Computed values

formula; symmetry; theory; remark; result
Ca7Al5Si5H3; #187; DFT-r2SCAN; -; volume of the conventional unit cell (20 atoms) 418.8 Å³
CsAg2Cd4; #140; r2SCAN+rVV10; -; "cell volume V 710.9 Å³; number of formula units Z 4"
Nb2GaC MAX phase; #194; r2SCAN+D3(BJ)-ATM; -; "unit cell volume (8 atoms) 114.6 Å³; volume per atom 14.32 Å³"
BaYLi2; #123; SevenNet-l3i5 (machine-learned potential); -; "unit-cell volume 135.7 Å³; number of formula units Z 1"
BaSc2(SeO3)4; #2; r2SCAN+rVV10; -; "cell volume 292.8 Å³; number of formula units Z 1; volume per atom 15.41 Å³"
GaBiS4; #65; TPSS; -; "cell volume V (Z = 2) 281.6 Å³; volume per atom 23.46 Å³"
MnFeAl2; #47; DFT-r2SCAN; -; "cell volume (Z = 1) 52.96 Å³; volume per atom 13.24 Å³"
KMnBe3As3; #99; DFT-r2SCAN; -; unit-cell volume (Z = 2) 295.2 Å³
AlWN3; Ama2; DFT-PBEsol; -; "cell volume 263.4 Å³; number of atoms in the cell 20"
CaCdGe; #129; PET-OMat-S (machine-learned potential); -; "cell volume 146.4 Å³; number of formula units Z 2; volume per atom 24.40 Å³"
HfZrCSi; Pm; SevenNet-l3i5 (machine-learned potential); -; cell volume V (Z = 2) 122.9 Å³
LaGdV2O6; #123; DFT-r2SCAN; not the ground state; "cell volume 116.1 Å³; number of formula units Z 1"
Cd2OTe; I-42d; DFT-r2SCAN; -; "unit cell volume 380.6 Å³; number of atoms in the cell 16"
AgAlSe2; P42/m; DFT-PBEsol; -; "unit cell volume 224.5 Å³; number of atoms in the cell 8"
TiAg; #51; EAM (force field); -; cell volume V (Z = 2) 70.96 Å³
Li3RuO4; I-43m; DFT-r2SCAN; -; cell volume V (Z = 8) 566.4 Å³